Calculated properties

CuIn3P2Te2 (space group P-4m2) was studied in r2SCAN, where its conventional cell volume equals 223.2 Å³ and its number of formula units Z equals 1. hexagonal diamond Sn (space group P63/mmc, no. 194) was studied in GFN1-xTB (tight binding), where its unit cell volume equals 138.1 Å³ and its number of atoms in the cell equals 4. Within MACE-MPA-0+D3(BJ) (machine-learned potential), As1 P5 (space group Cm, no. 8) is found to have a unit cell volume (12 atoms) of 229.0 Å³ and a volume per atom of 19.08 Å³. LaSiO3F (space group P-62c) was studied in r2SCAN, where its unit cell volume (36 atoms) equals 473.0 Å³. Within r2SCAN, Mg1 Si1 (space group P21/m, no. 11) is found to have a unit cell volume of 226.9 Å³ and a number of formula units Z of 6. Within r2SCAN, Al1 Ga2 Sb3 (space group I-4m2, no. 119) is found to have a unit cell volume (Z = 2) of 349.2 Å³ and a volume per atom of 29.10 Å³. Be2 Cl6 Mg1 (space group C2, no. 5) was studied in r2SCAN+rVV10, where its unit cell volume equals 407.7 Å³, its number of formula units Z equals 2 and its volume per atom equals 22.65 Å³. In4AlSbAs4 (space group P1) was studied in PET-OMat-S (machine-learned potential), where its conventional cell volume equals 295.5 Å³ and its number of formula units Z equals 1. Within MACE-MPA-0+D3(BJ) (machine-learned potential), beta-LiGaO2 is found to have a conventional cell volume of 174.7 Å³ and a number of formula units Z of 4. Within rVV10, S3 Se5 W4 (space group P3m1, no. 156) is found to have a cell volume V (12 atoms) of 243.5 Å³. La1 O6 Ru1 Sc2 (space group R3, no. 146) was studied in MACE-MPA-0+D3(BJ) (machine-learned potential), where its volume of the conventional unit cell (hexagonal axes, 30 atoms) equals 379.1 Å³. Within r2SCAN, Al1 Na1 Te2 (space group P-3m1, no. 164) is found to have a unit cell volume (Z = 1) of 108.0 Å³. Au2 Ga1 Rh1 Sc4 (space group R-3m, no. 166) was studied in MACE-MPA-0 (machine-learned potential), where its unit-cell volume (hexagonal axes) equals 453.6 Å³, its number of formula units Z equals 3 and its volume per atom equals 18.90 Å³. BaFe2S4 (space group I4/m) was studied in LDA, where its volume of the conventional unit cell (Z = 2) equals 262.0 Å³. Within PBEsol, Br1 Co2 N1 (space group P3m1, no. 156) (remark: doubtful) is found to have a cell volume (4 atoms) of 54.00 Å³. Within PBEsol, Cd1 S1 Se1 Zn1 (space group P3m1, no. 156) is found to have a unit cell volume of 94.32 Å³ and a number of atoms in the cell of 4.